crystal; symmetry; functional; result
BiAlO3; No. 8; r2SCAN+D4; "cell volume 117.3 Å³; number of atoms in the cell 10"
Ti4S5TeSe2; Cm; PET-OMat-S (machine-learned potential); "cell volume 519.5 Å³; number of formula units Z 2"
Cu3NiS4; No. 121; r2SCAN; "cell volume 273.0 Å³; number of formula units Z 2"
BeTe; F-43m; PW91; "cell volume 182.3 Å³; number of formula units Z 4; volume per atom 22.79 Å³"
Ag2HgGeSe2Te2; Fmm2; PET-OMAD-S (machine-learned potential); "cell volume 913.8 Å³; number of atoms in the cell 32; volume per atom 28.56 Å³"
CdHg3Se4; No. 31; PBEsol; "cell volume 461.6 Å³; number of atoms in the cell 16; volume per atom 28.85 Å³"
Hf3Ni2Si3; Cmcm; PBE; "cell volume 491.2 Å³; number of formula units Z 4"
NbMo; Cmmm; SevenNet-0 (machine-learned potential); "cell volume 68.02 Å³; number of formula units Z 2"
LiV2O5; No. 59; MACE-MPA-0 (machine-learned potential); "cell volume (16 atoms) 201.7 Å³; volume per atom 12.60 Å³"
GaBP2; No. 187; rVV10; cell volume (Z = 1) 84.71 Å³
Sr3Al2Si2; No. 71; r2SCAN; cell volume (14 atoms) 391.5 Å³
beta-TaON; No. 14; PBE; "cell volume 130.4 Å³; number of atoms in the cell 12"